Computed values

r2SCAN+U+rVV10 gives Cu2(BF4)F3 (P-1) a lowest optical vibration of 61 cm⁻¹.